First-principles data

r2SCAN run on Mn2Fe [I4/mmm] finished: unit cell volume = 77.94 Å³, number of formula units Z = 2
PET-OMat-S (machine-learned potential) run on Ba5Sr4Mg [P4/mmm, #123] finished: unit cell volume = 567.9 Å³, number of formula units Z = 1
optB88-vdW run on In2Ga3BAs6 [Pmm2] finished: unit cell volume = 289.5 Å³, number of formula units Z = 1
PBEsol run on MgSiF6 [Fm-3m, #225] finished: unit cell volume = 395.1 Å³, number of formula units Z = 4, volume per atom = 12.35 Å³
PET-OMAD-S+D3(BJ) (machine-learned potential) run on Li5TaO5 [C2/m, #12] finished: unit cell volume = 205.5 Å³, number of formula units Z = 2
PBE run on HfN [P63/mmc] finished: unit cell volume (Z = 2) = 46.72 Å³
PBEsol run on TaW5Mo [Fmm2, #42] finished: unit cell volume = 444.3 Å³, number of atoms in the cell = 28
r2SCAN run on Y8P3S4 [C2/m, #12] finished: unit cell volume (30 atoms) = 689.4 Å³
optB88-vdW run on RhCo2Ni2Al5 [P4/mmm] finished: unit cell volume (Z = 1) = 121.5 Å³
PET-MAD-S 1.6 (machine-learned potential) run on rock salt ZnTe finished: unit cell volume (Z = 4) = 188.4 Å³
r2SCAN+rVV10 run on Rb3TaSe4 [Pmn21, #31] finished: unit cell volume = 587.4 Å³, number of atoms in the cell = 16, volume per atom = 36.71 Å³
r2SCAN run on BaB2ZrO6 [R-3, #148] finished: unit cell volume (hexagonal axes) = 394.4 Å³, number of atoms in the cell = 30, volume per atom = 13.15 Å³